First-principles data

amorphous Si68Ca32 oxynitride with 60% N by r2SCAN+rVV10 (remark: a learned potential made the glass) => harmonic heat capacity at 500 K 0.909 J/(g K), harmonic heat capacity at 600 K 0.962 J/(g K)
amorphous (Al2O3)0.429(SiO2)0.571 by r2SCAN+rVV10 (remark: a learned potential made the glass) => harmonic heat capacity at 100 K 0.241 J/(g K), harmonic heat capacity at 150 K 0.406 J/(g K), harmonic heat capacity at 200 K 0.549 J/(g K), harmonic heat capacity at 250 K 0.668 J/(g K), harmonic heat capacity at 300 K 0.765 J/(g K), harmonic heat capacity at 400 K 0.906 J/(g K)
amorphous (ZnO)0.701(Ga2O3)0.149(WO3)0.149 by r2SCAN+rVV10 (remark: a learned potential made the glass) => harmonic heat capacity at 500 K 0.513 J/(g K), harmonic heat capacity at 600 K 0.529 J/(g K)
Fe82Ta6B12 glass (at.%) by r2SCAN (remark: a learned potential made the glass) => harmonic heat capacity at 100 K 0.211 J/(g K), harmonic heat capacity at 150 K 0.291 J/(g K), harmonic heat capacity at 200 K 0.336 J/(g K), harmonic heat capacity at 250 K 0.363 J/(g K), harmonic heat capacity at 300 K 0.381 J/(g K), harmonic heat capacity at 400 K 0.400 J/(g K)